Computed values

ordered Ga₀.₈Al₀.₂P₀.₄As₀.₆ in P1, No. 1, neutral Ga vacancy (V_Ga) (site 3 of 4), 30-atom simulation cell; mBEEF (remark: doubtful: the moment doesn't fit the electron count, so bands are partly filled on this k-mesh); total magnetic moment per cell 1.333 μ_B; largest atomic spin magnetic moment 0.242 μ_B
Ti2Cr2C3N in R-3m, neutral C vacancy (next to 6 Cr), 32-atom cell; HSEsol; total magnetic moment per cell 15.5 μ_B; largest atomic spin magnetic moment 2.136 μ_B
Mn₃Nb₆O₁₁ in P3̄m1, No. 164, neutral Nb vacancy (V_Nb), 40-atom simulation cell; DFT (PBEsol) (remark: not the ground state); total magnetic moment per cell 28.99 μ_B; largest atomic spin magnetic moment 4.198 μ_B
InBi₂Sb₃Te₉ in P3m1, No. 156, neutral interstitial F atom (Fᵢ), 45-atom simulation cell; PBE0 (remark: doubtful); total magnetic moment per cell 1 μ_B